Computed values

At the MACE-MPA-0 (machine-learned potential) level, Al$_{2}$AuTi$_{3}$Hf$_{3}$ [Amm2] shows a cell volume V (18 atoms) of 337.4 Å³ and a volume per atom of 18.74 Å³.
According to DFT-r2SCAN, SnNa$_{2}$Se$_{3}$ [Aea2] has a unit cell volume (Z = 8) of 1366 Å³.
At the PET-MAD-S 1.6 (machine-learned potential) level, RuLaC [P4/nmm] shows a cell volume of 115.7 Å³ and a number of formula units Z of 2.
According to PET-OMAD-S (machine-learned potential), orthorhombic perovskite caesium calcium iodide has a unit cell volume of 843.5 Å³ and a number of atoms in the cell of 20.
At the DFT-r2SCAN level, InAu$_{3}$Ba$_{6}$ [Amm2] shows a volume of the unit cell (20 atoms) of 778.2 Å³ and a volume per atom of 38.91 Å³.
At the DFT-r2SCAN level, Hf2NbZn6 [P6/mmm] shows a volume of the unit cell of 144.5 Å³, a number of atoms in the cell of 9 and a volume per atom of 16.06 Å³.
According to DFT-PBEsol, PdCo$_{3}$Fe [P2$_{1}$/m] has a unit-cell volume of 115.6 Å³ and a number of formula units Z of 2.
At the DFT-r2SCAN level, HfMn$_{3}$SrN$_{5}$ [P4/nmm] shows a conventional cell volume of 981.6 Å³ and a number of formula units Z of 8.